DFT results

HSE06 hybrid DFT run on amorphous In2O3, In vacancy, mean over sites (remark: this method failed its lab check; a learned potential made the glass; often metastable) finished: charge-state transition level (-/2-) referenced to the VBM = 2.21 eV, charge-state transition level (-/2-) under the CBM = -0.09 eV
HSE06 hybrid DFT run on 2H-WS2 (P63/mmc), interstitial Li finished: charge-state transition level (+/0) referenced to the VBM = 1.51 eV, charge-state transition level (+/0) under the CBM = 0.08 eV
HSE06 hybrid DFT run on ZnInGaO4 (R3m), Si on Ga's site (remark: further charges may be stable) finished: charge-state transition level (+/0) referenced to the VBM = 3.00 eV, charge-state transition level (+/0) under the CBM = 0.03 eV
r2SCAN with HSE06 band edges run on TaO(PO4) (Pnma), Ta vacancy (remark: further charges may be stable; By its imaginary polar vibration the perfect crystal would distort at 0 K, and these numbers are for the undistorted form) finished: charge-state transition level (3+/2+) referenced to the VBM = 0.75 eV, charge-state transition level (3+/2+) under the CBM = 3.81 eV, charge-state transition level (2+/0) referenced to the VBM = 1.32 eV, charge-state transition level (2+/0) under the CBM = 3.24 eV, charge-state transition level (0/-) referenced to the VBM = 1.78 eV, charge-state transition level (0/-) under the CBM = 2.78 eV
HSE06 hybrid DFT run on hafnon (HfSiO4), oxygen vacancy paired with the hafnium vacancy (remark: the host may rearrange around v_Hf–v_O(+3); v_Hf–v_O(+3) may not be converged; the host may rearrange around v_Hf–v_O(+2)) finished: charge-state transition level (3+/2+) referenced to the VBM = 0.51 eV, charge-state transition level (3+/2+) under the CBM = 6.73 eV
DD-RSH-CAM run on monoclinic TaInSr2O6 (P21/c), substitutional lithium impurity at the strontium site (remark: further charges may be stable) finished: charge-state transition level (+/-) referenced to the VBM = 1.87 eV, charge-state transition level (+/-) under the CBM = 5.38 eV
r2SCAN meta-GGA run on rutile SnO2 (P42/mnm), oxygen vacancy paired with the oxygen vacancy (remark: v_O–v_O(+4) may not be converged) finished: charge-state transition level (4+/2+) referenced to the VBM = 0.19 eV
r2SCAN with HSE06 band edges run on monoclinic BaHI3O9 (P21/c), hydrogen vacancy finished: charge-state transition level (0/-) referenced to the VBM = 1.43 eV, charge-state transition level (0/-) under the CBM = 3.31 eV
DD-RSH-CAM run on Sr3Sn2O7 (Cmcm), O vacancy, site 4c at 0 0.68 0.25 (remark: further charges may be stable; The perfect crystal gains by a distortion that a defect or a carrier set off in another calculation, so it is probably unstable at 0 K, and these numbers are for the undistorted form) finished: charge-state transition level (2+/0) referenced to the VBM = 3.99 eV, charge-state transition level (2+/0) under the CBM = 1.59 eV
HSE06 hybrid DFT run on monoclinic TaON (C2/m), tantalum vacancy, site 4i at 0.19 0 0.8 finished: charge-state transition level (+/5-) referenced to the VBM = 2.19 eV, charge-state transition level (+/5-) under the CBM = 1.18 eV
r2SCAN meta-GGA run on monoclinic HfO2 (P21/c), vacancy of Hf next to a vacancy of O (remark: the host may rearrange around v_Hf–v_O(+1); the host may rearrange around v_Hf–v_O(0)) finished: charge-state transition level (+/0) referenced to the VBM = 0.62 eV
r2SCAN with HSE06 band edges run on chalcopyrite AgGaSe2 (I-42d), Ga on Ag's site (remark: further charges may be stable) finished: charge-state transition level (2+/+) referenced to the VBM = 0.97 eV, charge-state transition level (2+/+) under the CBM = 0.43 eV, charge-state transition level (+/0) referenced to the VBM = 1.09 eV, charge-state transition level (+/0) under the CBM = 0.31 eV
r2SCAN with HSE06 band edges run on monoclinic CsSiP2O7F (P21), substitutional sulfur impurity at the fluorine site (remark: further charges may be stable) finished: charge-state transition level (3+/+) referenced to the VBM = 1.15 eV, charge-state transition level (3+/+) under the CBM = 6.12 eV, charge-state transition level (+/0) referenced to the VBM = 2.10 eV, charge-state transition level (+/0) under the CBM = 5.17 eV, charge-state transition level (0/-) referenced to the VBM = 3.86 eV, charge-state transition level (0/-) under the CBM = 3.41 eV
DD-RSH-CAM run on 3C-SiC, substitutional gadolinium impurity at the carbon site (remark: further charges may be stable; 4f levels left out) finished: charge-state transition level (3+/2+) referenced to the VBM = 1.21 eV, charge-state transition level (3+/2+) under the CBM = 1.24 eV, charge-state transition level (2+/+) referenced to the VBM = 1.71 eV, charge-state transition level (2+/+) under the CBM = 0.74 eV
DD-RSH-CAM run on rhombohedral B6O (R-3m), substitutional fluorine impurity at the oxygen site finished: charge-state transition level (+/0) referenced to the VBM = 2.75 eV, charge-state transition level (+/0) under the CBM = 0.40 eV, charge-state transition level (0/-) referenced to the VBM = 2.88 eV, charge-state transition level (0/-) under the CBM = 0.26 eV
HSE06 hybrid DFT run on BaAs2 (Pc), O on As's site, site 2a at 0.9 0.35 0.71 finished: charge-state transition level (+/-) referenced to the VBM = 0.25 eV, charge-state transition level (+/-) under the CBM = 0.58 eV